Simulation summary

bilayer ruthenate Ca₃Ru₂O₇(110) slab, terminated by O (out of CaO) over Ca (out of CaO) and O
functional: r2SCAN
surface energy σ: 1.4 J m⁻²

trigonal LaSr₂Te₃(112̄0) slab in P3̄m1, 9.2 Å film
functional: r2SCAN
surface energy σ: 0.7 J m⁻²

monoclinic Ti₅N₂(310) slab in C2/c
functional: r2SCAN
surface energy σ: 2.5 J m⁻²

hexagonal Zr₅Sb₃O(0001) slab in P6₃/mcm
functional: r2SCAN
remark: perhaps lowered by a distortion
surface energy σ: 1.0 J m⁻²

monoclinic RuSc₂GeSi(010) slab in C2/m, 8.1 Å film
functional: PBEsol
surface energy σ: 2.1 J m⁻²

Co3Ni2Ag in P-6m2, (11-20) surface, 3.8 Å film
functional: EAM (force field)
surface energy σ: 1.8 J m⁻²

monoclinic RhNaSi₂O₆(100) slab in C2/c
functional: r2SCAN
remark: may be polar
surface energy σ: 1.4 J m⁻²

monoclinic Nb₁₀Ta(001) slab in C2/m, 14.1 Å film
functional: HSE06
remark: doubtful: it includes the strain energy of another functional's geometry
surface energy σ: 2.4 J m⁻²

monoclinic Fe₂Bi₄O₉(111̄) slab in C2
functional: r2SCAN+rVV10
remark: may be polar
surface energy σ: 0.6 J m⁻²

monoclinic Al₅In₄Be₄LiSi₆N₂₀(120) slab in Pc
functional: r2SCAN
remark: may be polar
surface energy σ: 2.0 J m⁻²

tetragonal Au₃CuTa₈(111) slab in P4/mmm
functional: r2SCAN
surface energy σ: 2.2 J m⁻²

tetragonal Zn₄ScLa₃(110) slab in P4/mmm, 7.4 Å film
functional: r2SCAN
surface energy σ: 0.9 J m⁻²

hexagonal BiTi(101̄0) slab in P6₃/mmc, terminated by Bi over 2 Ti
functional: r2SCAN
surface energy σ: 0.9 J m⁻²

orthorhombic trichromium dicarbide(011) slab in Cmcm
functional: r2SCAN+rVV10
surface energy σ: 2.3 J m⁻²

L12 lanthanum tristannide(110) slab in Pm3̄m
functional: r2SCAN
surface energy σ: 0.7 J m⁻²

orthorhombic SiSeS(010) slab in Ima2, terminated by Se over S
functional: r2SCAN+rVV10
surface energy σ: 0.1 J m⁻²

rhombohedral Co₈TlLi₇C₃₂O₃₂(101̄1) slab in R3m, no spin
functional: r2SCAN
remark: may be polar
surface energy σ: 0.2 J m⁻²

Ca2MnO4 in Pbam, (111) surface
functional: r2SCAN
surface energy σ: 0.9 J m⁻²

cubic Bi₄Au₃Sm₃(332) slab in I4̄3d
functional: r2SCAN
surface energy σ: 0.8 J m⁻²

ScPtAgZn in F-43m, (110) surface, 6.8 Å film
functional: r2SCAN
surface energy σ: 1.2 J m⁻²

CaIrO3 in Cmcm, (011) surface, ending in 2 O over O
functional: r2SCAN
surface energy σ: 1.3 J m⁻²

monoclinic Mo₂VS₄(201̄) slab in C2/m, terminated by S over S and Mo
functional: r2SCAN
surface energy σ: 0.5 J m⁻²

tetragonal In₄AuRh(101) slab in P4/mmm, 3.7 Å film
functional: BEEF-vdW
remark: doubtful: it includes the strain energy of another functional's geometry
surface energy σ: 0.6 J m⁻²

tetragonal Al₅Co₂Ta(116) slab in I4/mmm, no spin
functional: r2SCAN
surface energy σ: 2.1 J m⁻²